GW (G₀W₀@r²SCAN) run on AlGaNb2O8 [No. 8], uniaxial strain ε = -0.5% along [001] finished: computed band gap Eg = 5.5 eV